Computed values

r2SCAN + SOC predicts that CuMn₂(PO₄)₂ (P1̄) has a μ_orb of Cu (spins ∥ [1 −0.77 0.49]) of 0.026 μ_B and a μ_orb of Cu (spins ∥ [0.64 1 −0.17]) of 0.023 μ_B.

r2SCAN + SOC predicts that VSeBr (C2/m) has a V orbital moment for magnetization along the b axis of -0.019 μ_B, a Br orbital moment for magnetization along the b axis of 0.002 μ_B, a μ_orb of V (spins ∥ [0.02 0 1]) of -0.011 μ_B and a μ_orb of Br (spins ∥ [0.02 0 1]) of 0.002 μ_B.

r2SCAN + SOC predicts that ZrFeP (zirconium iron phosphide) (P4/nmm) has a Zr orbital magnetic moment (spin quantization axis along c) of -0.004 μ_B.

r2SCAN + SOC gives VPd2Pt (I4/mmm) an orbital magnetic moment of platinum with spins along [1 1̄ 0] of -0.030 μ_B.

r2SCAN + SOC gives CuZnSnO₄ (copper zinc tin oxide) (Imma) a m_L(Cu) with spins along the a direction of 0.028 μ_B and a Cu orbital moment for magnetization along the b axis of 0.027 μ_B.

r2SCAN + SOC predicts that Cu₃NiSe₄ (copper nickel selenide) (P4̄3m) has a m_L(Ni) with spins along the a direction of 0.073 μ_B and a Ni orbital moment for magnetization along the b axis of 0.075 μ_B.

r2SCAN + SOC predicts that intermetallic Ca₂YNi₉ (R3̄m) has a m_L(Y) with spins along the a direction of -0.002 μ_B.

r2SCAN + SOC gives MoFeB (molybdenum iron boride) (Pnma) a Fe orbital moment for magnetization along the b axis of 0.053 μ_B.

r2SCAN + SOC predicts that intermetallic V₂In (I4/mmm) has a V orbital magnetic moment (spin quantization axis along c) of -0.030 μ_B and a m_L(V) with spins along the a direction of -0.029 μ_B.

r2SCAN + SOC gives intermetallic FeNi₅Ir₆ (Immm) a Fe orbital magnetic moment (spin quantization axis along c) of 0.093 μ_B and a m_L(Fe) with spins along the a direction of 0.091 μ_B.

r2SCAN + SOC predicts that Fe₃AuN (iron gold nitride) (Pm3̄m) has a m_L(Fe) with spins along the a direction of 0.044 μ_B, a m_L(Au) with spins along the a direction of 0.063 μ_B and a m_L(N) with spins along the a direction of 0.003 μ_B.

r2SCAN + SOC predicts that intermetallic TaFe₄ (I4/m) has a Fe orbital magnetic moment (spin quantization axis along c) of 0.059 μ_B and a m_L(Ta) with spins along the a direction of -0.041 μ_B.

r2SCAN + SOC gives Y2Fe3Rh (P63/mmc) an Y orbital magnetic moment (spin quantization axis along c) of -0.005 μ_B.

r2SCAN + SOC predicts that CrIr2Pd (R-3m) has a μ_orb of Cr (spins ∥ [0.50 1 0.01]) of 0.084 μ_B, a m_L(Cr) with spins along the a direction of 0.089 μ_B and a m_L(Ir) with spins along the a direction of 0.029 μ_B.

r2SCAN + SOC predicts that intermetallic Ti₃Co₂Ag (P4/mmm) has a Co orbital magnetic moment (spin quantization axis along c) of 0.038 μ_B, an Ag orbital magnetic moment (spin quantization axis along c) of 0.002 μ_B and a m_L(Co) with spins along the a direction of 0.037 μ_B.

r2SCAN + SOC predicts that intermetallic Ta₃VFe₂ (P4/mmm) has a m_L(Fe) with spins along the a direction of 0.031 μ_B.

r2SCAN + SOC predicts that intermetallic TaVIr₂ (P4/mmm) has a V orbital moment for magnetization along the b axis of 0.001 μ_B.

r2SCAN + SOC predicts that CuCr₂O₆ (copper chromium oxide) (P1̄) has a μ_orb of Cu (spins ∥ [1 0.59 −0.55]) of 0.015 μ_B, a μ_orb of Cr (spins ∥ [1 0.59 −0.55]) of -0.012 μ_B, a μ_orb of Cu (spins ∥ [0.06 0.99 1]) of 0.031 μ_B and a μ_orb of Cr (spins ∥ [0.06 0.99 1]) of -0.011 μ_B.

r2SCAN + SOC predicts that Fe₂AlSi (iron aluminum silicide) (P4/mmm) has a Fe orbital magnetic moment (spin quantization axis along c) of 0.013 μ_B and a m_L(Fe) with spins along the a direction of 0.014 μ_B.

r2SCAN + SOC predicts that VNi9Zn2 (P4/mmm) has a V orbital magnetic moment (spin quantization axis along c) of -0.002 μ_B and a m_L(V) with spins along the a direction of -0.001 μ_B.

r2SCAN + SOC predicts that intermetallic ZrCo₄Ga (F4̄3m) has a m_L(Zr) with spins along the a direction of -0.014 μ_B and a m_L(Co) with spins along the a direction of 0.082 μ_B.

r2SCAN + SOC gives KMgCrBr₆ (potassium magnesium chromium bromide) (P3̄1c) a Cr orbital magnetic moment (spin quantization axis along c) of 0.013 μ_B, a Br orbital magnetic moment (spin quantization axis along c) of 0.002 μ_B, an orbital magnetic moment of chromium with spins along [1 1̄ 0] of 0.012 μ_B and an orbital magnetic moment of bromine with spins along [1 1̄ 0] of 0.002 μ_B.

r2SCAN + SOC gives intermetallic CoRu₂Ga₃ (P4/mmm) a Co orbital magnetic moment (spin quantization axis along c) of 0.047 μ_B and a Ru orbital magnetic moment (spin quantization axis along c) of 0.002 μ_B.

r2SCAN + SOC predicts that Mn2CoSb (Imm2) has a Co orbital moment for magnetization along the b axis of 0.081 μ_B and a m_L(Co) with spins along the a direction of 0.079 μ_B.

r2SCAN + SOC gives intermetallic MnPtAu₂ (I4/mmm) a m_L(Mn) with spins along the a direction of 0.010 μ_B.

r2SCAN + SOC gives intermetallic NbCo₄Ni (F4̄3m) a m_L(Nb) with spins along the a direction of -0.013 μ_B, a m_L(Co) with spins along the a direction of 0.072 μ_B and a m_L(Ni) with spins along the a direction of 0.022 μ_B.

r2SCAN + SOC predicts that ScTiCo₂Sb₂ (scandium titanium cobalt antimonide) (Pmn2₁) has a m_L(Ti) with spins along the a direction of -0.001 μ_B and a Ti orbital moment for magnetization along the b axis of -0.003 μ_B.

r2SCAN + SOC gives η-carbide-type W₃Fe₃N a m_L(W) with spins along the a direction of -0.011 μ_B and a m_L(N) with spins along the a direction of 0.002 μ_B.

r2SCAN + SOC gives NbVS₄ (niobium vanadium sulfide) (Cmm2) a m_L(V) with spins along the a direction of -0.005 μ_B and a V orbital magnetic moment (spin quantization axis along c) of -0.007 μ_B.

r2SCAN + SOC gives Fe₂Co₂NiIrAl₂ (P4̄m2) a Ni orbital magnetic moment (spin quantization axis along c) of 0.029 μ_B and a m_L(Ni) with spins along the a direction of 0.038 μ_B.

r2SCAN + SOC predicts that TlTi₂Br₆ (thallium titanium bromide) (C2/m) has a μ_orb of Ti (spins ∥ [−0.71 0 1]) of -0.020 μ_B and a Ti orbital moment for magnetization along the b axis of -0.020 μ_B.

r2SCAN + SOC gives TaV₃Se₈ (tantalum vanadium selenide) (R3̄m) a V orbital magnetic moment (spin quantization axis along c) of -0.025 μ_B.